DFT results

Task: estimate the r2SCAN+U result for Li₂CrVO₄ (P4₁22).
Answer: lead of the best altermagnetic order over the best other -11.8 meV per magnetic atom